First-principles data

r2SCAN+rVV10 run on YCo2Si2 [I4/mmm] finished: volume of the conventional unit cell = 143.3 Å³, number of formula units Z = 2
HSE run on AlPt2MgSr [I-4m2] finished: unit cell volume = 206.5 Å³, number of formula units Z = 2
SevenNet-0 (machine-learned potential) run on ZnCo4Sc3 [R-3m] finished: unit cell volume (hexagonal axes, Z = 3) = 341.7 Å³
HSE06+D3 run on InSeCl7 [P1] finished: volume of the conventional unit cell = 550.0 Å³, number of atoms in the cell = 18